crystal  space group  method  result
Pb₃Sn₂Si₃  Amm2, #38  HISS  unit cell volume (Z = 2) 482.1 Å³; volume per atom 30.13 Å³
Al₆AgCa  P4/mmm, #123  PET-OMat-S (machine-learned potential)  cell volume 161.8 Å³; number of formula units Z 1; volume per atom 20.22 Å³
NiCaC  P4₂/mmc, #131  vdW-DF-cx  volume of the unit cell (Z = 2) 93.26 Å³
Nb₂MgN₃  P6₃22, #182  DFT-r2SCAN  cell volume V (Z = 4) 247.2 Å³
Li4BaP2  R-3m  DFT-PBEsol  conventional cell volume (hexagonal axes) 391.7 Å³; number of atoms in the cell 21; volume per atom 18.65 Å³
BaMnPO₄F₂  P2₁/c, #14  r²SCAN+U  unit cell volume (36 atoms) 473.8 Å³
Ga₂Co₂Ge  P4̄c2, #116  DFT-r2SCAN  unit-cell volume (Z = 4) 269.6 Å³
PbSi₅C₃Ge₃  P3m1, #156  PET-MAD-S 1.6 (machine-learned potential)  unit-cell volume (12 atoms) 190.1 Å³; volume per atom 15.84 Å³
Co₃Ge₅Si  C2/m, #12  DFT-r2SCAN  unit cell volume (Z = 4) 584.3 Å³
BiTaNbGe2Sb  Imm2  DFT-PBEsol  conventional cell volume (24 atoms) 462.6 Å³
MgInO₄B  Pnma, #62  DFT-r2SCAN  cell volume 297.9 Å³; number of formula units Z 4
InAl4P4Sb  Imm2  SOGGA11  volume of the unit cell 459.2 Å³; number of formula units Z 2
NiYSi₃  Cmmm, #65  revTPSS  unit cell volume 319.0 Å³; number of atoms in the cell 20
AlOs₂W  Fm3̄m, #225  DFT-PBE  unit cell volume (16 atoms) 234.0 Å³
Np₂NaRb₃Te₆  C2/m, #12  r²SCAN+rVV10  cell volume 909.1 Å³; number of formula units Z 2; volume per atom 37.88 Å³
titanium tetrachloride  P2/c, #13  DFT (LDA)  unit cell volume 221.2 Å³; number of formula units Z 2